Simulation summary

Crystal & Space group & Functional & Result \\
\hline
Au4CuGa2 & Pbam & r2SCAN & volume of the unit cell 232.9 Å³; number of atoms in the cell 14 \\
orthorhombic Cu2CoAg & Pmmm & PBE & volume of the unit cell (4 atoms) 53.06 Å³ \\